| compound | symmetry | system | theory | computed bandgap [eV] |
|---|---|---|---|---|
| BClBrI | P2_1/m | biaxially strained by +1% in the (010) plane, cell otherwise fixed | PBE0 | 5.3 |
| C13H9BF2N2S | Cc | - | HSE06 hybrid DFT | 2.3 |
| K3OBr | P4/mbm | - | HISS | 2.8 |
| CaInBr3 (calcium indium bromide) | Cmcm | - | HSE06 hybrid DFT | 3.8 |
| In3.833Sc2.167WO12 | R-3 | random-alloy phase | HSE06 hybrid DFT | 4.3 |
| Zr7Pt3 intermetallic | P6_3mc | - | r2SCAN meta-GGA | 0.0 |
| Ta4W2Mo3 | P-3m1 | - | AM05 | 0.0 |
| Y3Fe4CmO12 | Pm | - | HSE06 hybrid DFT | 3.6 |